K2S in P42/mnm was studied in OFR2, where its volume of the unit cell equals 236.6 Å³ and its number of formula units Z equals 2.
Within MACE-MPA-0 (machine-learned potential), Ti12Zn2TlSn in P-6m2 is found to have a unit cell volume of 276.4 Å³, a number of formula units Z of 1 and a volume per atom of 17.27 Å³.
K2Mg2Ge2O7 in P-31m was studied in r2SCAN, where its unit cell volume equals 158.5 Å³ and its number of formula units Z equals 1.
Mg$_2$Zn$_2$S$_3$Se in Pm, No. 6 was studied in PBEsol, where its unit-cell volume equals 173.3 Å³ and its number of formula units Z equals 1.
Within PET-OMat-S (machine-learned potential), In$_2$WO$_6$ in P4$_2$/mnm, No. 136 is found to have a unit cell volume (Z = 2) of 231.9 Å³ and a volume per atom of 12.88 Å³.
Ca4Bi2O9 in P63/m was studied in r2SCAN, where its cell volume equals 479.1 Å³ and its number of formula units Z equals 2.
Within r2SCAN+D3, Cs$_2$CrO$_4$ in Pnma, No. 62 is found to have a cell volume V of 584.9 Å³ and a number of formula units Z of 4.
Mn$_4$FePtNi$_4$ in P4mm, No. 99 was studied in r2SCAN, where its unit cell volume (Z = 1) equals 126.6 Å³ and its volume per atom equals 12.66 Å³.
Within r2SCAN, K4NaLiB2P4 in Cm is found to have a cell volume (24 atoms) of 618.6 Å³ and a volume per atom of 25.78 Å³.
Ca$_3$Ag$_3$P$_2$As in P-6, No. 174 was studied in PET-OMat-S (machine-learned potential), where its unit cell volume (Z = 1) equals 186.7 Å³.
Within PET-OMAD-S (machine-learned potential), Ta3Ga in Cmcm is found to have a cell volume V (16 atoms) of 269.8 Å³ and a volume per atom of 16.86 Å³.
Pt$_2$ZrO$_6$ in P4$_2$/mnm, No. 136 was studied in r2SCAN, where its volume of the conventional unit cell (18 atoms) equals 208.8 Å³.
LiScTe2 in P-3m1 was studied in r2SCAN+rVV10, where its volume of the unit cell equals 102.2 Å³, its number of atoms in the cell equals 4 and its volume per atom equals 25.56 Å³.
AuSn$_2$Bi in R-3m, No. 166 was studied in PET-OMat-S (machine-learned potential), where its cell volume (hexagonal axes) equals 343.5 Å³ and its number of formula units Z equals 3.
Within r2SCAN, Cs$_2$InBr$_5$ in P4/mmm, No. 123 is found to have a unit cell volume (8 atoms) of 332.8 Å³.
perovskite CaPbO$_3$ was studied in HSE06, where its unit cell volume equals 270.8 Å³, its number of atoms in the cell equals 20 and its volume per atom equals 13.54 Å³.
Within PBEsol, BaCuSn$_2$ in Cmcm, No. 63 is found to have a conventional cell volume (Z = 4) of 421.0 Å³.
Within LAK, B11 TiAg in P4/nmm, No. 129 is found to have a volume of the unit cell of 73.56 Å³ and a number of formula units Z of 2.
Within r2SCAN, Nb$_6$Cu$_7$ in R-3m, No. 166 is found to have a unit cell volume (hexagonal axes) of 563.2 Å³ and a number of atoms in the cell of 39.
Within PET-OMat-S (machine-learned potential), TaRuCoIn in P4mm, No. 99 is found to have a unit-cell volume (Z = 1) of 62.99 Å³ and a volume per atom of 15.75 Å³.
TaWAl$_6$ in P4/mmm, No. 123 was studied in EAM (force field), where its cell volume V equals 132.6 Å³, its number of atoms in the cell equals 8 and its volume per atom equals 16.57 Å³.
Within HSE06, Mn$_2$V$_3$AlS$_8$ in R-3m, No. 166 is found to have a cell volume V (hexagonal axes) of 797.2 Å³, a number of atoms in the cell of 42 and a volume per atom of 18.98 Å³.
Within PBE+D3(BJ), orthorhombic SiS$_2$ is found to have a unit cell volume of 284.0 Å³ and a number of atoms in the cell of 12.
Sc2WC3 in P3112 was studied in r2SCAN, where its cell volume V equals 205.7 Å³, its number of formula units Z equals 3 and its volume per atom equals 11.43 Å³.
Ti$_3$Ag$_5$ in Amm2, No. 38 was studied in HSE12 (remark: doubtful), where its unit cell volume equals 282.7 Å³ and its number of formula units Z equals 2.
RbLuSe$_2$ in R-3m, No. 166 was studied in vdW-DF, where its volume of the conventional unit cell (hexagonal axes) equals 376.9 Å³ and its number of atoms in the cell equals 12.
Within LDA, defect chalcopyrite CdIn$_2$Se$_4$ in I-4, No. 82 is found to have a unit cell volume (14 atoms) of 376.1 Å³.
PbSi5C4Ge2 in P3m1 was studied in SevenNet-0 (machine-learned potential), where its volume of the unit cell (12 atoms) equals 181.9 Å³.
Within MS2, CuAlSnSe$_4$ in Imma, No. 74 is found to have a volume of the unit cell of 616.9 Å³ and a number of atoms in the cell of 28.
orthorhombic ZnSiN2 in Pna21 was studied in r2SCAN, where its cell volume (Z = 4) equals 164.7 Å³.
CoMn$_3$MoN$_5$ in Pnma, No. 62 was studied in r2SCAN, where its volume of the unit cell equals 369.2 Å³ and its number of atoms in the cell equals 40.
Within AM05, Ta$_3$Ru in Pm-3n, No. 223 is found to have a volume of the unit cell (Z = 2) of 132.6 Å³.